* rhombohedral Th$_{2}$Co$_{15}$Ni$_{2}$ (space group R$\bar{3}$m, #166): r2SCAN meta-GGA D$_{calc}$ 9.87 g cm⁻³, ΔE vs. competing phases 18 meV/atom, E$_{coh}$ per atom 4.92 eV per atom, total DOS at the Fermi energy 0.96 per eV per atom
* cubic NaPt$_{3}$O$_{4}$ (space group Pm$\bar{3}$n, #223): r2SCAN meta-GGA D$_{calc}$ 12.05 g cm⁻³, ΔE vs. competing phases -26 meV/atom, E$_{coh}$ per atom 4.60 eV per atom, total DOS at the Fermi energy 0.13 per eV per atom